DFT results

Al2GaIn3N6 (space group P31m)
functional: DFT-PBE
unit cell volume (Z = 1): 161.6 Å³

CaGeF6 (space group Pna21)
functional: DFT-r2SCAN
conventional cell volume (Z = 8): 897.3 Å³

Fe4LaSi2 (space group P6_3/mmc)
functional: DFT-r2SCAN
unit cell volume: 219.9 Å³
number of atoms in the cell: 14

CoLaSb3 (space group Pbcm)
functional: DFT-r2SCAN
cell volume V (40 atoms): 989.2 Å³

O23Se11Sr (space group Pm)
functional: r2SCAN+rVV10
volume of the conventional unit cell (35 atoms): 511.3 Å³
volume per atom: 14.61 Å³

SeSn6Te5 (space group P2/m)
functional: DFT-r2SCAN
volume of the conventional unit cell: 377.4 Å³
number of formula units Z: 1

MgCd3 (space group Pm-3m)
functional: DFT-r2SCAN
cell volume: 84.88 Å³
number of formula units Z: 1
volume per atom: 21.22 Å³

hexagonal Ge2Sb2Te5
functional: rev-vdW-DF2
unit cell volume (Z = 1): 271.3 Å³

FLi (space group P6_3/mmc)
functional: DFT-r2SCAN
unit cell volume: 37.27 Å³
number of formula units Z: 2

Hg2Zn3Se3STe (space group Pm)
functional: PET-OMAD-S (machine-learned potential)
conventional cell volume: 505.7 Å³
number of formula units Z: 2

Co7Cu (space group Imm2)
functional: DFT-PBEsol
conventional cell volume: 167.9 Å³
number of atoms in the cell: 16

AlNO4 (space group P3_221)
functional: SevenNet-l3i5 (machine-learned potential)
unit cell volume (18 atoms): 192.7 Å³